Compound, Space group, Case, Functional, Strain perpendicular to the (0001) plane [%]
SnPt2S3Se3, P3m1, -0.8% isotropic strain within the (0001) plane, HSE06+D3, 1.294
UCoAl, P-62m, +2.25% biaxial strain in the (0001) plane, DFT (PBEsol), -2.137
ordered Si0.5Sn0.5, P63mc, -1% isotropic strain within the (0001) plane, hybrid DFT (HSE06), 0.410
Ge7Si4C3, R3m, +1.6% isotropic strain within the (0001) plane, DFT (r2SCAN), -0.532
La3FeBi, R3m, -2% isotropic strain within the (0001) plane, DFT (r2SCAN), 1.296